## RuAl(110)/ML MoS2
r2SCAN+rVV10 results
unrelaxed work of adhesion: 1.64 J/m^2
sheet-to-surface distance: 2.27 angstrom
WF of the contact: 4.86 eV
VL shift on addition of the two-dimensional layer: 0.0925 eV

## monoclinic NpSr2K3S6 (C2/m, no. 12)
r2SCAN+rVV10 shifted to the HSE06 gap results
refractive index at 589 nm for light polarized nearly perpendicular to the ab plane: 2.18
refractive index along the b axis at 589 nm: 2.30
refractive index for 589 nm light polarised at an angle of 4° to the a-axis: 2.34

## monolayer SnO on Al(111)
r2SCAN+rVV10 with HSE06 band edges results
remark: this method failed a lab check: a barrier's change between two contacts, against spectra
n-type Schottky barrier height: 1.59 eV
p-type Schottky barrier height: 2.40 eV

## Hf3TiN4 (R-3m), (0001) surface, ending in half a plane of Hf over N, Hf and N
DFT (r2SCAN) results
WF: 4.2 eV

## orthorhombic ZnIrY (Cmcm, no. 63)
DFT (r2SCAN) results
formation energy: -0.7 eV atom⁻¹

## Ti5WMn4 (P4/mmm)
TASK results
mean density of states in a window of roughly ±0.2 eV centred on EF: 1.057 states/eV per atom

## triclinic C12H28N4O2P2 (P-1, no. 2)
r2SCAN+rVV10 results
bulk elastic modulus: 11 GPa

## monoclinic ZrO2 (P21/c), F on O's site next to Sr on Zr's site
hybrid DFT (HSE06) results
remark: the host may rearrange around F_O–Sr_Zr(+2); the host may rearrange around F_O–Sr_Zr(+1)
charge-state transition level (2+/+) referenced to the VBM: 0.44 eV
charge-state transition level (2+/+) under the CBM: 4.76 eV